crystal  symmetry  functional  CBM effective mass [m_e]
barium telluride  P6$_3$/mmc, No. 194  r2SCAN+rVV10  0.46